Simulation summary

Zn3SrK2F12 in #166 by r2SCAN meta-GGA -> calculated total gap width in the non-metallic spin channel 6.59 eV
AuMn5S8 in #216 by r2SCAN meta-GGA -> calculated total gap width in the non-metallic spin channel 0.51 eV
Ce11O20 in #2 by r2SCAN+U -> calculated total gap width in the non-metallic spin channel 2.68 eV
Ba8In3 in P-1 by r2SCAN meta-GGA -> calculated total gap width in the non-metallic spin channel 0.23 eV
Cr2BiCaO6 in #31 by r2SCAN+U -> calculated total gap width in the non-metallic spin channel 3.04 eV
HfAm6O12 in #148 by r2SCAN meta-GGA -> calculated total gap width in the non-metallic spin channel 4.34 eV